Computed values

DFT-PBEsol predicts that Li2Ga2S3O (Pc) has a unit cell volume (16 atoms) of 274.6 Å³.

hybrid DFT (HSE06) gives intermetallic NiPt3 (#166) (remark: doubtful) a unit cell volume (hexagonal axes, Z = 3) of 174.6 Å³.

PET-OMat-S (machine-learned potential) predicts that zinc-blende FeN has a unit cell volume (Z = 4) of 75.43 Å³.

HSE12 predicts that intermetallic MnCo2In (#225) (remark: doubtful) has a unit cell volume (16 atoms) of 252.5 Å³ and a volume per atom of 15.78 Å³.

GFN1-xTB (tight binding) gives B2NP (#187) (remark: doubtful: it relaxed to a cell whose proportions differ from the given one's by over 8%) a unit cell volume of 46.96 Å³ and a number of atoms in the cell of 4.

DFT-PBE gives lead fluoride (PbF2) (#225) a unit cell volume (Z = 4) of 215.2 Å³.

PET-OMat-S (machine-learned potential) gives intermetallic CoPdNi2 (#119) a unit cell volume of 96.08 Å³, a number of formula units Z of 2 and a volume per atom of 12.01 Å³.

DFT-PBEsol predicts that indium gallium oxide (In3GaO6) (#146) has a unit cell volume (hexagonal axes) of 357.3 Å³, a number of atoms in the cell of 30 and a volume per atom of 11.91 Å³.

vdW-DF3-opt1 predicts that LiPF6 (Fm-3m) has a unit cell volume of 383.2 Å³, a number of formula units Z of 4 and a volume per atom of 11.97 Å³.

DFT (r2SCAN) gives LuY6SbSe7 (#216) a unit cell volume (60 atoms) of 1571 Å³.

r2SCAN+rVV10 predicts that K5IBr4 (#139) has a unit cell volume (20 atoms) of 734.4 Å³.

DFT (r2SCAN) predicts that MgMoCo (Pm) has a unit cell volume (78 atoms) of 1282 Å³.

PET-MAD-S 1.6 (machine-learned potential) predicts that HfTiO4 (P21) has a unit cell volume of 127.7 Å³ and a number of atoms in the cell of 12.

SG4 gives intermetallic LiNbCoAl (#216) a unit cell volume (Z = 4) of 205.0 Å³.

DFT (r2SCAN) predicts that Ba2GdRuO5N (#107) has a unit cell volume (20 atoms) of 302.2 Å³ and a volume per atom of 15.11 Å³.

r2SCAN+rVV10 gives Al7Sb2Te8 (#1) a unit cell volume (34 atoms) of 1106 Å³.

PET-OMat-S (machine-learned potential) gives Zn4S3Se (#6) a unit cell volume of 168.3 Å³ and a number of atoms in the cell of 8.

r2SCAN+rVV10 gives NaZn4Sb3 (P63/mmc) a unit cell volume (Z = 2) of 390.6 Å³.

DFT (r2SCAN) gives Zn2ZrO4 (Pc) a unit cell volume (56 atoms) of 647.4 Å³.

hybrid DFT (HSE06) gives lithium gallium nitride (Li3Ga2N3) (#166) a unit cell volume (hexagonal axes, Z = 3) of 229.0 Å³.

HSEsol predicts that intermetallic CuAuMg6Zn4 (#44) has a unit cell volume of 408.1 Å³ and a number of atoms in the cell of 24.

hybrid DFT (HSE06) predicts that Al3Ga3S6TeSe2 (#8) has a unit cell volume (30 atoms) of 713.8 Å³ and a volume per atom of 23.79 Å³.

DFT (r2SCAN) predicts that Al3InP2AsSb (#1) has a unit cell volume of 194.4 Å³ and a number of formula units Z of 1.

SevenNet-l3i5 (machine-learned potential) predicts that Cs2LiScCl6 (R-3m) has a unit cell volume (hexagonal axes, Z = 6) of 1739 Å³.